First-principles data

revTPSS run on orthorhombic Sc3MgO (Cmmm) (remark: doubtful: it includes the strain energy of another functional's geometry) finished: structural energy difference relative to the Pm-3m form = 17.34 meV/atom